K2CuCl3 (Pnma); r2SCAN+rVV10; total spin moment 0.00 μB per formula unit
Co2 O4 Zr1 (I41/a); r2SCAN; net moment 0.00 μB/formula unit
Cu1 Fe1 Mo2 O8 (C2/c); HSE06; magnetic moment per formula unit 0.00 μB
Pa1 Ta1 (P4/nmm); r2SCAN; magnetic moment 0.00 μB per formula unit